{"compound": "L10 PdFe", "method": "r²SCAN with spin-orbit coupling in second variation", "r2SCAN orbital moment on the atom with the largest magnetic moment [μ_B]": 0.055}
{"compound": "D019 SnFe3", "space_group": "P6_3/mmc", "method": "r²SCAN with spin-orbit coupling in second variation", "r2SCAN orbital moment on the atom with the largest magnetic moment [μ_B]": 0.057}